Simulation summary

TiSiO4 (space group P63mc) by MACE-MPA-0 (machine-learned potential) => atomic volume 21 Å³/atom
YLu5Al2O2 (space group I4/mmm) by DFT (r2SCAN) => atomic volume 19 Å³/atom